Simulation summary

Within PBEsol+DMFT, CoPt2Ni (C2/m) is found to have a Sommerfeld coefficient γ of 88.16 mJ/(mol K²).
Within r²SCAN+U, Zn3MnFe8O16 (P-4m2) is found to have an isochoric molar heat capacity at 50 K of 56 J/(mol K), an isochoric molar heat capacity at 100 K of 196 J/(mol K), an isochoric molar heat capacity at 200 K of 426 J/(mol K), an isochoric molar heat capacity at 298 K of 543 J/(mol K), an isochoric molar heat capacity at 600 K of 652 J/(mol K) and an isochoric molar heat capacity at 1000 K of 680 J/(mol K).
Within r2SCAN, the NiAl3 crystal is found to have a volume change on formation from the elements of -1.68 %, a ΔH_f of -159.6 kJ/mol and a formation energy relative to competing phases of -4.8 kJ/mol.
Within r2SCAN, Ca2RhP (#38) is found to have an energy above the ground-state hull of 69 meV/atom, a cohesive energy of 4.18 eV atom⁻¹, a DOS(E_F) of 0.29 per eV per atom, a γ_bare of 2.72 mJ/(mol K²) and a mass per unit volume of 3.89 g/cm³.
Within r²SCAN+rVV10, TiTaTe4 (#164) is found to have an energy above the ground-state hull of 19 meV/atom, a cohesive energy of 4.49 eV atom⁻¹, a DOS(E_F) of 0.60 per eV per atom, a γ_bare of 8.52 mJ/(mol K²), a mass per unit volume of 7.49 g/cm³ and a SOC-corrected formation energy of -0.606 eV atom⁻¹.
ordered HfAs0.75P0.25 (#164) was studied in r2SCAN, where its energy above the ground-state hull equals 1 meV/atom, its cohesive energy equals 5.93 eV atom⁻¹, its DOS(E_F) equals 0.26 per eV per atom, its γ_bare equals 1.22 mJ/(mol K²), its mass per unit volume equals 10.47 g/cm³ and its SOC-corrected formation energy equals -1.251 eV atom⁻¹.
Within PBEsol+DMFT, FeBe3 (#123) (remark: not the ground state) is found to have a Sommerfeld coefficient γ of 21.872 mJ/(mol K²).
Within r2SCAN, MgCo4B4 (#137) is found to have an energy above the ground-state hull of 48 meV/atom, a cohesive energy of 5.26 eV atom⁻¹, a DOS(E_F) of 0.35 per eV per atom, a γ_bare of 7.47 mJ/(mol K²) and a mass per unit volume of 6.23 g/cm³.
Within r2SCAN, Cu7In3 alloyed with Pd at 6 of 28 Cu positions is found to have a volume change on formation from the elements of -9.39 %, a ΔH_f of -0.172 eV/atom and a formation energy relative to competing phases of 0.052 eV/atom.
Within PBEsol, CaIn2As2 (#166) is found to have a third-law entropy at 298.15 K of 194.75 J/(mol K).
Within r²SCAN+rVV10, BaYTe2F (#123) is found to have an isochoric molar heat capacity at 50 K of 64.0 J/(mol K), an isochoric molar heat capacity at 100 K of 95.5 J/(mol K), an isochoric molar heat capacity at 200 K of 114.0 J/(mol K), an isochoric molar heat capacity at 298 K of 119.0 J/(mol K), an isochoric molar heat capacity at 600 K of 123.0 J/(mol K) and an isochoric molar heat capacity at 1000 K of 124.0 J/(mol K).
Within r2SCAN, RbScS2 (#166) is found to have a phonon entropy S_ph(50 K) of 12.8 J/(mol K), a phonon entropy S_ph(100 K) of 41.6 J/(mol K), a phonon entropy S_ph(200 K) of 92.0 J/(mol K), a phonon entropy S_ph(298 K) of 127.6 J/(mol K), a phonon entropy S_ph(600 K) of 194.8 J/(mol K) and a phonon entropy S_ph(1000 K) of 245.2 J/(mol K).
Within r2SCAN, Hf2MoFe5B2 (P4/mbm) is found to have an energy above the ground-state hull of 186 meV/atom, a cohesive energy of 5.62 eV atom⁻¹, a DOS(E_F) of 0.30 per eV per atom, a γ_bare of 7.0 mJ/(mol K²), a mass per unit volume of 10.82 g/cm³ and a SOC-corrected formation energy of -0.222 eV atom⁻¹.
La3ZnIn3 (#12) was studied in r2SCAN, where its energy above the ground-state hull equals 31 meV/atom, its cohesive energy equals 3.53 eV atom⁻¹, its DOS(E_F) equals 0.56 per eV per atom, its γ_bare equals 9.31 mJ/(mol K²) and its mass per unit volume equals 6.59 g/cm³.
VCo3 (#194) was studied in PBEsol+DMFT, where its Sommerfeld coefficient γ equals 9.604 mJ/(mol K²).
Cs2PaNpS4 (#10) was studied in r²SCAN+rVV10, where its energy above the ground-state hull equals 16 meV/atom, its cohesive energy equals 5.03 eV atom⁻¹, its DOS(E_F) equals 0.37 per eV per atom, its γ_bare equals 7.04 mJ/(mol K²), its mass per unit volume equals 6.09 g/cm³ and its SOC-corrected formation energy equals -1.798 eV atom⁻¹.
Within r2SCAN, Sc3IrIn2Al3 (#189) is found to have an energy above the ground-state hull of 31 meV/atom, a cohesive energy of 4.57 eV atom⁻¹, a DOS(E_F) of 0.30 per eV per atom, a γ_bare of 6.39 mJ/(mol K²), a mass per unit volume of 6.04 g/cm³ and a SOC-corrected formation energy of -0.711 eV atom⁻¹.
Within r2SCAN, Au (Fm-3m) is found to have an isochoric molar heat capacity at 50 K of 16.1 J/(mol K), an isochoric molar heat capacity at 100 K of 22.0 J/(mol K), an isochoric molar heat capacity at 200 K of 24.1 J/(mol K), an isochoric molar heat capacity at 298 K of 24.6 J/(mol K), an isochoric molar heat capacity at 600 K of 24.9 J/(mol K) and an isochoric molar heat capacity at 1000 K of 24.9 J/(mol K). In experiments on it, the heat capacity is 25.2 J/(mol K) (298 K, commercially pure).
ZnBeSe2 (#156) was studied in r2SCAN, where its isochoric molar heat capacity at 50 K equals 23.6 J/(mol K), its isochoric molar heat capacity at 100 K equals 51.2 J/(mol K), its isochoric molar heat capacity at 200 K equals 78.0 J/(mol K), its isochoric molar heat capacity at 298 K equals 88.4 J/(mol K), its isochoric molar heat capacity at 600 K equals 96.4 J/(mol K) and its isochoric molar heat capacity at 1000 K equals 98.4 J/(mol K).
BaPbHf2O6 (Imm2) was studied in PET-OMAD-S (machine-learned potential), where its softest optical mode frequency at q = 0 (negative if unstable) equals 25.42 cm-1, its orientation-averaged linear thermal expansion coefficient α_L(300 K) equals 3.730 ×10⁻⁶ K⁻¹, its Grüneisen γ(300 K) equals 0.654, its molar heat capacity at constant pressure and 300 K equals 210.7 J/(mol K) and its third-law entropy at 298.15 K equals 278.0 J/(mol K).
Within r2SCAN, Nb2Mn3Fe (#194) is found to have a cohesive energy of 4.56 eV atom⁻¹, a DOS(E_F) of 0.75 per eV per atom, a γ_bare of 10.68 mJ/(mol K²) and a mass per unit volume of 8.11 g/cm³.
Sr2ZnO3 (#15) was studied in r2SCAN, where its isochoric molar heat capacity at 50 K equals 28.2 J/(mol K), its isochoric molar heat capacity at 100 K equals 70.2 J/(mol K), its isochoric molar heat capacity at 200 K equals 112.2 J/(mol K), its isochoric molar heat capacity at 298 K equals 129.0 J/(mol K), its isochoric molar heat capacity at 600 K equals 144.0 J/(mol K) and its isochoric molar heat capacity at 1000 K equals 147.6 J/(mol K).
BaSrIn2Sn2 (P63/mmc) was studied in r2SCAN, where its energy above the ground-state hull equals 0.0 meV/atom, its cohesive energy equals 3.21 eV atom⁻¹, its DOS(E_F) equals 0.11 per eV per atom, its γ_bare equals 1.56 mJ/(mol K²), its mass per unit volume equals 5.79 g/cm³ and its SOC-corrected formation energy equals -0.687 eV atom⁻¹.
A thin film exposing the (111) face of ordered W0.5Mo0.5 (roughly 7 angstroms thick) was studied in PBEsol+DMFT, where its Sommerfeld coefficient γ equals 1.345 mJ/(mol K²).
Within PBEsol+DMFT, SrCa2Cr3Ni3P6 (#22) is found to have a Sommerfeld coefficient γ of 29.78 mJ/(mol K²).
Y4AgTe3 (Cmmm) was studied in r²SCAN+rVV10, where its energy above the ground-state hull equals 36 meV/atom, its cohesive energy equals 4.73 eV atom⁻¹, its DOS(E_F) equals 0.67 per eV per atom, its γ_bare equals 12.56 mJ/(mol K²), its mass per unit volume equals 6.19 g/cm³ and its SOC-corrected formation energy equals -1.221 eV atom⁻¹.
Within r²SCAN+rVV10, non-crystalline SiSrMgON (32.8 at.% Si, 6.6 at.% Sr, 2.1 at.% Mg, 26.9 at.% O and 31.6 at.% N) (remark: a learned potential made the glass) is found to have a vibrational entropy at room temperature of 1.67 k_B per atom and a zero-point energy (ZPE) of 99.7 meV/atom.
Within r²SCAN+rVV10, LaY2ScBi4 (P2/m) is found to have an energy above the ground-state hull of 41 meV/atom, a cohesive energy of 4.49 eV atom⁻¹, a DOS(E_F) of 0.12 per eV per atom, a γ_bare of 2.32 mJ/(mol K²), a mass per unit volume of 7.90 g/cm³ and a SOC-corrected formation energy of -1.055 eV atom⁻¹.
La11Au4Al9 (Cmmm) was studied in r2SCAN, where its energy above the ground-state hull equals 69 meV/atom, its cohesive energy equals 4.28 eV atom⁻¹, its DOS(E_F) equals 0.56 per eV per atom, its γ_bare equals 31.7 mJ/(mol K²), its mass per unit volume equals 6.66 g/cm³ and its SOC-corrected formation energy equals -0.573 eV atom⁻¹.
Within r2SCAN, alpha-La3Al11 is found to have an energy above the ground-state hull of 0.0 meV/atom, a cohesive energy of 4.08 eV atom⁻¹, a DOS(E_F) of 0.25 per eV per atom, a γ_bare of 8.4 mJ/(mol K²) and a mass per unit volume of 4.03 g/cm³.
pyrochlore Tm2V2O7 was studied in r²SCAN+U, where its isochoric molar heat capacity at 50 K equals 42 J/(mol K), its isochoric molar heat capacity at 100 K equals 94 J/(mol K), its isochoric molar heat capacity at 200 K equals 173 J/(mol K), its isochoric molar heat capacity at 298 K equals 214 J/(mol K), its isochoric molar heat capacity at 600 K equals 256 J/(mol K) and its isochoric molar heat capacity at 1000 K equals 267 J/(mol K).
Within r2SCAN, YSc5 (P-62m) is found to have an energy above the ground-state hull of 22 meV/atom, a cohesive energy of 4.02 eV atom⁻¹, a DOS(E_F) of 0.81 per eV per atom, a γ_bare of 11.46 mJ/(mol K²) and a mass per unit volume of 3.30 g/cm³.